Simulation summary

Within r2SCAN+rVV10, BaTi4Te8 (R-3m, No. 166) is found to have a N(E_F) of 0.56 per eV per atom.

Within QSGW with the vertex, ordered MgSe0.8S0.2 (Immm, No. 71) is found to have a QP energy gap at the vertex-corrected QSGW level of 3.77 eV and a minimum direct band gap from QSGW with vertex corrections of 3.79 eV.